{"formula": "Ag₂CsF₁₂Fe₃", "sg": "P1", "xc": "r2SCAN", "largest atom-resolved magnetic moment [Bohr magnetons]": 3.93, "spontaneous magnetization [T]": 0.00, "E(lowest non-FM order) − E(FM) [meV per magnetic atom]": -80}
{"formula": "Mn2GeWO6", "sg": "P-1", "xc": "HSE06", "largest atom-resolved magnetic moment [Bohr magnetons]": 4.13, "spontaneous magnetization [T]": 0.00, "E(lowest non-FM order) − E(FM) [meV per magnetic atom]": -42}
{"formula": "FeO₄Zn₃", "sg": "C222", "xc": "r²SCAN+U", "largest atom-resolved magnetic moment [Bohr magnetons]": 3.38, "spontaneous magnetization [T]": 0.00, "magnitude of the spin polarization at the Fermi level [%]": 0.00, "E(lowest non-FM order) − E(FM) [meV per magnetic atom]": -32}
{"formula": "FeNiGe", "sg": "P63/mmc", "xc": "r2SCAN", "largest atom-resolved magnetic moment [Bohr magnetons]": 2.79, "spontaneous magnetization [T]": 0.00, "magnitude of the spin polarization at the Fermi level [%]": 0.00, "E(lowest non-FM order) − E(FM) [meV per magnetic atom]": -50}
{"formula": "MnSe₄Zn₃", "sg": "P4̄3m", "xc": "r2SCAN", "largest atom-resolved magnetic moment [Bohr magnetons]": 4.28, "spontaneous magnetization [T]": 0.00, "E(lowest non-FM order) − E(FM) [meV per magnetic atom]": -10}
{"formula": "Cu₁₆Cd₇InCmSn₇Te₂₄S₈", "sg": "P1", "xc": "r²SCAN+rVV10", "remark": "the magnetic order is undecided", "largest atom-resolved magnetic moment [Bohr magnetons]": 6.65, "spontaneous magnetization [T]": 0.05, "E(lowest non-FM order) − E(FM) [meV per magnetic atom]": 0.0}
{"formula": "GaNiO₃", "sg": "Pnma", "xc": "r²SCAN+U", "remark": "the magnetic order is undecided", "largest atom-resolved magnetic moment [Bohr magnetons]": 1.70, "spontaneous magnetization [T]": 0.08, "magnitude of the spin polarization at the Fermi level [%]": 100, "E(lowest non-FM order) − E(FM) [meV per magnetic atom]": -8}
{"formula": "Li2Ca3N6", "sg": "P63/mcm", "xc": "r2SCAN", "remark": "the magnetic order is undecided", "largest atom-resolved magnetic moment [Bohr magnetons]": 0.06, "spontaneous magnetization [T]": 0.03, "magnitude of the spin polarization at the Fermi level [%]": 15, "E(lowest non-FM order) − E(FM) [meV per magnetic atom]": 2}
{"formula": "CoMo₃S₈", "sg": "P3m1", "xc": "r2SCAN", "remark": "the magnetic order is undecided", "largest atom-resolved magnetic moment [Bohr magnetons]": 0.26, "spontaneous magnetization [T]": 0.00, "magnitude of the spin polarization at the Fermi level [%]": 0.00, "E(lowest non-FM order) − E(FM) [meV per magnetic atom]": -2}
{"formula": "Ge₂PdTb₂", "sg": "C2/m", "xc": "r2SCAN", "remark": "4f moments left out", "largest atom-resolved magnetic moment [Bohr magnetons]": 0.14, "spontaneous magnetization [T]": 0.06, "magnitude of the spin polarization at the Fermi level [%]": 45}